Ba2AgF8 (Immm) | r2SCAN meta-GGA | B/G 2.31 | speed of sound (longitudinal) 3.80 km s⁻¹ | shear wave velocity 1.99 km s⁻¹ | average sound velocity 2.23 km s⁻¹ | Debye temperature θ<sub>D</sub> 267 K | glass limit of κ<sub>lat</sub> 0.70 W/mK